Computed values

DFT-r2SCAN predicts that HfTiCSe [P-6m2] has a DOS at EF with SOC of 0.23 per eV per atom.
r2SCAN+rVV10 predicts that Ce₂Sm₂C₂I₂Br₃ [No. 12] (remark: 4f levels left out) has a DOS at EF with SOC of 0.15 per eV per atom.